Calculated properties

With r2SCAN+rVV10, we obtain for monoclinic cesium bismuth sulfide CsBi$_{5}$S$_{8}$ (C2/m, no. 12) an elastic modulus c$_{44}$ of 14.6 GPa, an elastic modulus c$_{55}$ of 18.4 GPa, an elastic modulus c$_{66}$ of 16.2 GPa, an elastic modulus c$_{15}$ of 2.2 GPa, an elastic modulus c$_{25}$ of 5.4 GPa and an elastic modulus c$_{35}$ of 12.9 GPa.

Calculations on Ga5AlSn (P4/mmm) with r²SCAN yield a mean atoms-in-molecules (AIM) basin volume for Ga of 19.5 Å^3, a mean atoms-in-molecules (AIM) basin volume for Al of 13.6 Å^3 and a mean atoms-in-molecules (AIM) basin volume for Sn of 27.6 Å^3.

With r2SCAN+rVV10, we obtain for triclinic C$_{4}$H$_{6}$N$_{2}$O$_{4}$ (P-1, no. 2) an elastic modulus c$_{24}$ of 4.0 GPa, an elastic modulus c$_{25}$ of -7.7 GPa, an elastic modulus c$_{26}$ of 5.7 GPa, an elastic modulus c$_{34}$ of 2.8 GPa, an elastic modulus c$_{35}$ of -1.5 GPa and an elastic modulus c$_{36}$ of -2.3 GPa.

With HSE06 + SOC, we obtain for electron transport in cubic PtAsP (P2$_{1}$3, no. 198) a Seebeck coefficient at 600 K and a carrier concentration of 1e+18 cm⁻³ of -524 μV K⁻¹, a Seebeck coefficient at 600 K and a carrier concentration of 1e+19 cm⁻³ of -332 μV K⁻¹, a Seebeck coefficient at 600 K and a carrier concentration of 1e+20 cm⁻³ of -177 μV K⁻¹ and a Seebeck coefficient at 600 K and a carrier concentration of 1e+21 cm⁻³ of -106 μV K⁻¹.

With PBEsol, we obtain for orthorhombic Sn$_{5}$Zn$_{2}$Se$_{3}$Te$_{4}$ (Imm2, no. 44) a DOS near E$_{F}$ (about ±0.4 eV) of 0.238 states/eV per atom.

With r²SCAN, we obtain for monoclinic lutetium yttrium oxide LuY$_{3}$O$_{6}$ (C2, no. 5) (remark: signs depend on the cell's orientation) an electro-optic coefficient r$_{52}$ of 0.02 pm/V and an electro-optic coefficient r$_{32}$ of 0.00 pm/V.

With r²SCAN, we obtain for tetragonal tantalum iron silicide Ta$_{4}$Fe$_{4}$Si$_{7}$ (I4/mmm, no. 139) an incompressibility of 207 GPa.

Calculations on SrBi3CuS6 (Pmc21) with r²SCAN yield a bulk-to-shear modulus ratio of 1.86, a compressional wave velocity of 3.39 km/s, a transverse elastic wave velocity v$_{t}$ of 1.89 km/s, an average sound velocity of 2.11 km/s, a Debye temperature θ$_{D}$ of 218 K and a minimum phonon thermal conductivity of 0.48 W m-1 K-1.

With r2SCAN+rVV10, we obtain for cubic sodium silver hafnium selenide NaAg$_{3}$HfSe$_{4}$ (P-43m, no. 215) an electron density-of-states effective mass of 0.29 m_0, an effective conduction band density of states (300 K) of 3.8e+18 per cm³, a spacing of the two lowest CBs of 1.10 eV, an effective mass (holes) of 0.78 m_0, an effective hole mass for density of states calculations of 1.9 m_0 and a 300 K effective density of valence-band states N$_{V}$ of 6.3e+19 per cm³.

With PBEsol, we obtain for hexagonal lutetium copper oxide LuCuO$_{2}$ (P6$_{3}$/mmc, no. 194) (-1% (10-10) biaxial strain) (remark: without LO-TO splitting) a highest phonon wavenumber at q = 0 (without LO–TO splitting) of 758 cm^-1.

Calculations on tetragonal magnesium cobalt chromium oxide Mg$_{30}$CoCrO$_{32}$ (P4/mmm, no. 123) with r2SCAN+U yield an EFG V$_{zz}$ (Co) of -1.09 ×10²¹ V/m², a η of the EFG at Co of 0.00, a Co quadrupolar coupling magnitude of 11.1 MHz, a position of the highest-frequency peak in the cobalt NQR spectrum of 2.38 MHz, an EFG V$_{zz}$ (Cr) of 1.06 ×10²¹ V/m² and a η of the EFG at Cr of 0.00.

With r2SCAN with HSE06 band edges, we obtain for an arsenic dopant on a tin site (As$_{Sn}$) in tetragonal Ta-Fe-Pt-Sn compound Ta$_{2}$FePtSn$_{2}$ (I-42d, no. 122) (at the chemical potential limit most favorable to the defect) (remark: further charges may be stable) a formation energy (charge +1, Fermi level at VBM) of 0.34 eV and a formation energy (charge 0, Fermi level at VBM) of 1.74 eV.